First-principles data

SrLaAgTe3 [Pnma] was studied in r2SCAN+rVV10 shifted to the HSE06 gap, where its computed absorption onset relative to the band gap equals 0.38 eV, its direct absorption edge (α = 10 μm⁻¹) equals 2.87 eV, its optical absorption coefficient for vertical transitions at a wavelength of 589 nm equals 1.6 per μm and its ideal solar cell efficiency for a 0.5 μm thick absorber with direct absorption only equals 17.8 %.
Within r2SCAN+rVV10 shifted to the HSE06 gap, PtSe2O5 [C2/c] is found to have a computed absorption onset relative to the band gap of 0.67 eV, a direct absorption edge (α = 10 μm⁻¹) of 4.17 eV, an optical absorption coefficient for vertical transitions at a wavelength of 589 nm of 0.00 per μm and an ideal solar cell efficiency for a 0.5 μm thick absorber with direct absorption only of 3.6 %.
MgW2O6 [Pmn21] was studied in r2SCAN+U shifted to the HSE06 gap, where its computed absorption onset relative to the band gap equals 0.37 eV, its optical absorption coefficient for vertical transitions at a wavelength of 589 nm equals 16 per μm and its ideal solar cell efficiency for a 0.5 μm thick absorber with direct absorption only equals 8.7 %.